First-principles data

With MACE-MPA-0 (machine-learned potential), we obtain for MoNbN2 (P4/mmm) a unit cell volume (4 atoms) of 43.38 Å³.

Calculations on Mg3N (P63/mmc) with r2SCAN meta-GGA yield a unit cell volume of 135.5 Å³ and a number of atoms in the cell of 8.

Calculations on Cd2HgZnTe4 (Amm2) with r2SCAN meta-GGA yield a conventional cell volume of 536.8 Å³ and a number of atoms in the cell of 16.

With GGA-PBEsol, we obtain for KCo2P2 (I4/mmm) a unit cell volume (Z = 2) of 170.7 Å³.

Calculations on Mo2Co3Pt3 (P-4m2) with GGA-PBE yield a volume of the conventional unit cell (Z = 1) of 109.7 Å³.

Calculations on CuGa3As2Te2 (P-4m2) with r²SCAN+rVV10 yield a unit cell volume of 197.3 Å³ and a number of formula units Z of 1.

Calculations on TaNb2WTe8 (P-6m2) with rev-vdW-DF2 yield a unit cell volume (Z = 1) of 317.0 Å³ and a volume per atom of 26.42 Å³.

Calculations on C4H8N2OS (P21/c) with r²SCAN+D3(BJ) yield a unit cell volume of 611.4 Å³ and a number of formula units Z of 4.

Calculations on NbTi6Mo (P4/mmm) with r2SCAN meta-GGA yield a volume of the conventional unit cell (Z = 1) of 135.0 Å³.

With DFT-LDA, we obtain for AlSeAt (C2/m) a cell volume of 382.1 Å³ and a number of formula units Z of 4.

Calculations on WMoSn (I4/mmm) with r2SCAN meta-GGA yield a cell volume V of 224.5 Å³ and a number of formula units Z of 4.

With HSE06 hybrid DFT, we obtain for orthorhombic beryllium silicon nitride (Pna21) a cell volume V of 132.5 Å³ and a number of formula units Z of 4.